Computed values

DFT-HSE06 run on monoclinic C18H12CuN2O2 [P21/c, no. 14] finished: magnitude of the largest Cu magnetic moment within atomic spheres = 0.72 Bohr magnetons
DFT-r2SCAN run on orthorhombic P2O5 [Fdd2, no. 43], at a temperature of 300 K finished: 3rd-order/2nd-order force ratio in percent for thermal displacements with classical statistics = 13
DFT-PBEsol run on Heusler FeCo2Ge [Fm-3m, no. 225], Mo_Fe, 1/8 substitution finished: density of states N(E) averaged over approximately E_F ± 0.4 eV = 1.044 states/eV per atom, spin polarization ratio near the Fermi energy = -59.88 %, net spin magnetic moment per cell = 42.58 Bohr magnetons, largest on-site spin moment = 2.797 Bohr magnetons
DFT-r2SCAN run on Ba2Pt6GeB [R-3m] finished: density of states at the Fermi level = 0.24 per eV per atom
HSE06 + SOC run on monoclinic KYSiS4 [P21, no. 4], n-type carriers finished: Seebeck coefficient at 600 K and a carrier concentration of 1e+18 cm⁻³ = -640 μV K⁻¹, Seebeck coefficient at 600 K and a carrier concentration of 1e+19 cm⁻³ = -442 μV K⁻¹, Seebeck coefficient at 600 K and a carrier concentration of 1e+20 cm⁻³ = -244 μV K⁻¹, Seebeck coefficient at 600 K and a carrier concentration of 1e+21 cm⁻³ = -64 μV K⁻¹
DFT (LDA) run on triclinic ordered CaAl2Se1.5S2.5 [P1, no. 1] (remark: doubtful: it includes the strain energy of another functional's geometry) finished: ΔH_mix relative to CaAl2Se4 (Cccm) and CaAl2S4 (Cccm) = 9.430 meV atom⁻¹
DFT-r2SCAN run on tetragonal LuBiV2O8 [I-4, no. 82] (remark: doubtful) finished: average electron effective mass = 2.40 m_0
r²SCAN+rVV10 run on monoclinic Cs2PaCl7 [C2/c, no. 15] finished: convex hull distance ΔE_hull = 18 meV atom⁻¹, cohesive energy per atom = 4.07 eV atom⁻¹, mass density = 3.99 g/cc, formation energy with SOC = -2.314 eV atom⁻¹
r²SCAN+SOC run on tetragonal Rh2PdAuNi4Ge4 [I4mm, no. 107], +0.8% (001) biaxial strain finished: density of states N(E) averaged over approximately E_F ± 0.4 eV = 0.317 states/eV per atom, elastic strain energy = 1.357 meV atom⁻¹, average in-plane stress (σ_xx + σ_yy)/2 (tensile > 0) = 1.987 GPa
r²SCAN+rVV10 run on Pd(001) in contact with MoC(10−11) finished: work of separation W_sep = 4.50 J/m^2, W_ad (capped at 2γ_metal) = 4.20 J/m^2, angle of contact = 0 °, film–substrate separation = 2.01 angstrom
DFT-r2SCAN run on tetragonal Cs3AgF7 [P4/mbm, no. 127] finished: plasma energy = 0.34 eV, root-mean-square Fermi velocity = 0.52 ×10⁵ m/s, interconnect figure of merit ρλ = 269 ×10⁻¹⁶ Ω m², lowest Drude plasma frequency = 0.09 eV, largest intraband plasma frequency = 0.41 eV, product of resistivity and electron mean free path along the most favourable axis = 189 ×10⁻¹⁶ Ω m²
DFT-r2SCAN run on orthorhombic YPtAg [Cmcm, no. 63] finished: elastic constant C44 = 24.6 GPa, elastic constant C55 = 49.6 GPa, elastic constant C66 = 49.4 GPa
DFT-r2SCAN run on monoclinic RbNaCN2 [P2/c, no. 13] finished: ΔH_f = -0.52 eV atom⁻¹
SevenNet-l3i5 (machine-learned potential) run on tetragonal CoAg3Zn4 [P4/mmm, no. 123] finished: lowest optical phonon frequency at Γ (imaginary shown as negative) = 34.58 cm^-1
DFT-r2SCAN run on cubic ordered ZnTe0.125Se0.875 [F-43m, no. 216] finished: magnetization M = 0.00 μB per atom
r²SCAN+rVV10 run on Bi0.5Zr0.5O1.75 glass (remark: a learned potential made the glass; the cells have voids) finished: site-averaged Bi Born charge = 4.08 e, site-averaged O Born charge = -2.66 e, site-averaged Zr Born charge = 5.18 e
DFT-r2SCAN run on rhombohedral LaPt2In [R-3m, no. 166] finished: D(E_F) with spin-orbit interaction = 0.46 per eV per atom
DFT-HSE06 run on 2H-MoS2 [P63/mmc], Cl on S's site next to a vacancy of Mo (remark: Cl_S–v_Mo(-3) may not be converged; shallow levels aren't counted) finished: lowest stable charge state = -3 e
r²SCAN with HSE06 band edges run on wurtzite-derived Zn3WN4, Al_Zn, 4b site (0.25, 0.33, 0.5), in equilibrium with the compound's decomposition products (remark: further charges may be stable) finished: formation energy at the VBM for charge state +1 = -1.86 eV, formation energy at the VBM for charge state 0 = 1.44 eV
r²SCAN+SOC run on orthorhombic LaPdSn2 [Cmcm, no. 63], (001) face, 9.3 Å slab finished: density of states N(E) averaged over approximately E_F ± 0.2 eV = 0.524 states/eV per atom
HLE17 run on orthorhombic ordered Mg0.5Zn0.5Se [Pmn21, no. 31] finished: directionally averaged hole effective mass (harmonic mean) = 0.712 m_0
DFT-r2SCAN run on cubic LuRu [Pm-3m, no. 221] finished: real part of the dielectric constant at a wavelength of 633 nm = 0.92, imaginary permittivity ε″ at 633 nm = 8.5
DFT-r2SCAN run on Fe2Co3Sn [P-3m1], on the lattice of Fe2Co3Ge finished: lowest optical phonon frequency at Γ (imaginary shown as negative) = 185.8 cm^-1
DFT-r2SCAN run on monoclinic Na3PdAs3 [C2/m, no. 12] finished: minimum As–As interatomic distance = 2.45 angstrom, closest Pd–As contact distance = 2.55 angstrom, closest Na–As contact distance = 2.95 angstrom
r²SCAN+rVV10 run on tetragonal Rb4NaCuO2Se [P4/mmm, no. 123] finished: cell volume per atom = 28.5 Å³/atom
MACE-MPA-0 (machine-learned potential) run on monoclinic AuGeTe4 [C2/m, no. 12], +1.2% (010) biaxial strain finished: lowest optical phonon frequency at Γ (imaginary shown as negative) = 25.33 cm^-1
r²SCAN+rVV10 run on P6222 NbGe2(10-10) on F-43m SiGe(110) finished: shortest interatomic distance across the interface = 2.41 angstrom, interfacial dipole shift = -1.21 eV
DFT-r2SCAN run on orthorhombic MgIrPt2 [Cmmm, no. 65] finished: plasma energy = 7.00 eV, root-mean-square Fermi velocity = 6.48 ×10⁵ m/s, interconnect figure of merit ρλ = 6.86 ×10⁻¹⁶ Ω m², lowest Drude plasma frequency = 6.05 eV, largest intraband plasma frequency = 7.96 eV, product of resistivity and electron mean free path along the most favourable axis = 5.60 ×10⁻¹⁶ Ω m²
SOGGA run on monoclinic ZrTi2Sn2S10 [C2/m, no. 12], 2D form, 1 layer thick finished: surface EA = 5.75 eV
DFT-r2SCAN run on tetragonal Cu2PS4 [I-42m, no. 121] finished: bulk modulus B_0 = 49 GPa
r²SCAN+rVV10 run on Rb4Cd3SnCl12 [Im-3m] finished: convex hull distance ΔE_hull = 35 meV atom⁻¹, cohesive energy per atom = 3.09 eV atom⁻¹, mass density = 3.50 g/cc, formation energy with SOC = -1.757 eV atom⁻¹
HISS run on LuSbI6 [C2], sheet, 1 layer finished: surface EA = 3.30 eV